First-principles data

r2SCAN+rVV10 with HSE06 band edges gives P41212 TeO2(101) on P42/m PdS(001) a hole barrier from TeO2 into PdS of -1.83 eV and an electron barrier from PdS into TeO2 of 1.41 eV.
r2SCAN+rVV10 with HSE06 band edges gives Sc2Se3(001) (Fddd)/TlI(001) (Cmcm) a hole barrier from Sc2Se3 into TlI of 0.714 eV.
r2SCAN+rVV10 with HSE06 band edges predicts that Pnma Sb2S3(100) on P4/nmm SnO(001) has a hole barrier from Sb2S3 into SnO of -1.21 eV and an electron barrier from SnO into Sb2S3 of 0.329 eV.
r2SCAN+rVV10 with HSE06 band edges gives GeSe(100) (Pnma)/CsH(111) (Fm-3m) a hole barrier from GeSe into CsH of -0.90 eV and an electron barrier from CsH into GeSe of -2.79 eV.